interface between Pb(111) and TiO<sub>2</sub>(101) (anatase structure) by r2SCAN+rVV10 (remark: this method failed a lab check: a work of adhesion's change between two substrates) => reversible work per unit area to separate the interface into two free surfaces 0.440 J/m2, min(W<sub>sep</sub>, 2γ_metal) 0.441 J/m2, contact angle θ 93.0 degrees